DFT results

Crystal; Space group; Theory; Remark; E(lowest non-FM order) − E(FM) [meV per magnetic atom]
RaRu2O6; P-31m, No. 162; DFT (r2SCAN); -; -268
MnF3; P6/m, No. 175; r2SCAN+U; -; 13
Ba3SrCuO5; Pmmn, No. 59; DFT (r2SCAN); -; -58
Rb2NiFeCl6; P4/mmm, No. 123; r2SCAN+U+rVV10; -; -99.8
Rb2NiMnCl6; P4/mmm; r2SCAN+U+rVV10; -; -91.1
Mn2NiGe; P4/mmm; DFT (r2SCAN); -; -85
CoCrO(PO4); C2/c, No. 15; r2SCAN+U; -; -17
CoMnFe2O6; R3, No. 146; r2SCAN+U; -; -131.3
SrLaTiO4; Cmcm, No. 63; DFT (r2SCAN); -; -5.7
Mo4CoSiB2; I4/mcm, No. 140; DFT (r2SCAN); -; 21
K2FeIO6; R-3m, No. 166; DFT (r2SCAN); -; -74
Ca4CoO5; R-3m, No. 166; r2SCAN+U; the magnetic order is undecided; 0.0
Fe4BeP; I422, No. 97; DFT (r2SCAN); -; 105
Fe2Mo3N6; P-31m; DFT (r2SCAN); the magnetic order is undecided; -39
Li2CoSiO4; P1; r2SCAN+U; -; -4.5
Tl4Cu2Fe4O9; C2, No. 5; DFT (r2SCAN); -; -387
Na3Mn3BiP2; C2/m, No. 12; r2SCAN+rVV10; -; -456.8
Li2NiFe3F12; P2; r2SCAN+U; -; -24
KDy2NiO5; Immm; r2SCAN+U; 4f moments left out; 11
KBaRuO4; C2/m, No. 12; DFT (r2SCAN); -; -111
CuP2O6; I4122, No. 98; DFT (PBE); -; 0.0
ScRu2Si2; Pbcm, No. 57; DFT (r2SCAN); -; -11
Li4Ti11B6O12; P321, No. 150; DFT (r2SCAN); the magnetic order is undecided; 1
CrGeO4; I41md; r2SCAN+U; -; 30